Calculated properties

scandium orthoaluminate (ScAlO3) in P2_1/m was studied in optB88-vdW, where its cell volume V equals 121.8 Å³ and its number of formula units Z equals 2.